Formula; Space group; Case; Theory; Remark; Result
Cu₃Al; No. 59; -; RPBE; -; *CO adsorption energy ΔE from RPBE -0.53 eV
orthorhombic PtSi; Pnma; (011) surface; RPBE; -; *CO adsorption energy ΔE from RPBE -0.39 eV
CuCd₂InSe₄; No. 8; (010)-oriented surface; RPBE; relaxed again to a volume 10% larger than its try's; "*CO adsorption energy ΔE from RPBE -0.40 eV; *COOH adsorption energy ΔE from RPBE 0.45 eV; DFT-RPBE adsorption energy of CO relative to that of COOH -0.84 eV"